DFT results

[r2SCAN+rVV10] non-crystalline 45.4HfO2-22.7La2O3-31.9TiO2 (mol%) (remark: a learned potential made the glass): mass density = 6.837 g/cm3, Young's modulus = 109.423 GPa, average cation CN = 6.507, average bond distance = 2.247 Å, formation energy relative to the pure elements = -3.668 eV/atom
[DFT-r2SCAN] Y3CP (C2/m): ρ = 4.37 g/cm3, decomposition energy (negative if stable) = 61 meV per atom, E_coh per atom = 5.61 eV/atom, electronic density of states at the Fermi level N(EF) = 0.50 per eV per atom
[r2SCAN+rVV10] I-42d CdSnAs2(110) on I-42d CuInTe2(110) (remark: not checked against measurements): VBO (CdSnAs2 − CuInTe2) = -0.41 eV, CBO (CdSnAs2 − CuInTe2) = -0.70 eV
[DFT-r2SCAN] CsCaAsO4 (P21/m): me* = 0.48 m_e
[r2SCAN+U] Ba2NdMoO6 (C2/m): energy separation to the next valence band of the same spin = 1.67 eV
[r2SCAN+rVV10] Hf0.63Zr0.37Se2 (P-3m1), random alloy: average Hf–Se nearest-neighbor distance = 2.67 Å, average Zr–Se nearest-neighbor distance = 2.69 Å
[r2SCAN+rVV10] non-crystalline Ge14Si14As8Te64 (remark: a learned potential made the glass): mass density = 4.952 g/cm3, Young's modulus = 19.697 GPa, average coordination number = 2.673, average bond distance = 2.604 Å, formation energy relative to the pure elements = 0.049 eV/atom
[DFT-r2SCAN] La3ZnGe (lanthanum zinc germanide) (P-1): density of states at the Fermi energy = 0.77 per eV per atom
[DFT-HSE06] Sn3Si6C (Imm2): transverse sound velocity vt of the polycrystalline aggregate = 3.548 km s⁻¹, θD from the mean sound velocity = 420.5 K
[DFT-r2SCAN] BaZnGa2Sn (Imm2): magnitude of the Zn quadrupole coupling constant = 5.92 MHz, maximum zinc nuclear quadrupole resonance (NQR) frequency = 1.73 MHz, zz component of the Sn electric-field-gradient tensor in its principal axis system = -15.0 ×10²¹ V/m², asymmetry parameter of the electric field gradient at Sn = 0.35
[r2SCAN+rVV10] Tl2BaSnSe4 (thallium barium tin selenide) (I-42m): volume per atom = 30.1 Å^3/atom
[DFT-r2SCAN] Zn2Si2AsP3 (C2), at 300 K: a-axis lattice thermal conductivity = 24 W/(m·K), b-direction phonon thermal conductivity kph = 21 W/(m·K), lattice part of the thermal conductivity along c = 25 W/(m·K)
[DFT-r2SCAN] La2NiGaSe5 (lanthanum nickel gallium selenide) (Cmc21): La 5d orbital occupancy per atom = 1.8, La 4f orbital occupancy per atom = 0.2, centre of gravity of the occupied La 4f states with respect to the top of the valence band = -1.87 eV, Ni 3d orbital occupancy per atom = 8.7, centre of gravity of the occupied Ni 3d states with respect to the top of the valence band = -1.96 eV, Ga 4s orbital occupancy per atom = 1.1
[DFT-r2SCAN] V6NiGe (vanadium nickel germanide) (Pm-3): logarithmic derivative of the magnetic moment with respect to volume = 1.63, incompressibility K = 199 GPa
[DFT-r2SCAN] UCsO3Cl (P21/m): ⟨q_Bader⟩(Cs) = 0.90 e, ⟨q_Bader⟩(U) = 2.98 e, ⟨q_Bader⟩(O) = -1.05 e, ⟨q_Bader⟩(Cl) = -0.74 e
[r2SCAN+U] SrCeO2I (Cmcm): formation energy per atom = -3.13 eV/atom